crystal; symmetry; method; result
Na4MoSe5; P1; r²SCAN; "volume of the unit cell 1970 Å³; number of formula units Z 8"
Ho2SbO2; No. 139; GGA-PBEsol; "volume of the unit cell 190.3 Å³; number of atoms in the cell 10; volume per atom 19.03 Å³"
InCr2BS6; No. 11; r²SCAN+rVV10; "volume of the unit cell 379.4 Å³; number of atoms in the cell 20"
zirconium(IV) sulfide; No. 227; r²SCAN; volume of the unit cell (48 atoms) 1144 Å³
PtSi5C5Sn; P3m1; MACE-MPA-0 (machine-learned potential); "volume of the unit cell (12 atoms) 150.7 Å³; volume per atom 12.55 Å³"
Cu4Mg2TiSnS2Te6; No. 8; HSE; "volume of the unit cell (Z = 2) 860.4 Å³; volume per atom 26.89 Å³"
BiInS3; No. 6; r²SCAN+rVV10; "volume of the unit cell 253.3 Å³; number of atoms in the cell 10"
Hf2BN; No. 166; r²SCAN; "volume of the unit cell (hexagonal axes) 152.9 Å³; number of formula units Z 3; volume per atom 12.74 Å³"
Ba(N3)2; P21/m; r²SCAN; volume of the unit cell (14 atoms) 227.4 Å³
tetragonal barium peroxide; No. 139; r²SCAN+rVV10; "volume of the unit cell (Z = 2) 97.92 Å³; volume per atom 16.32 Å³"
Ta2TiC3; I4/mmm; r²SCAN; volume of the unit cell (12 atoms) 130.3 Å³
Rb3Sc8S12; No. 12; r²SCAN+rVV10; "volume of the unit cell 982.1 Å³; number of formula units Z 2"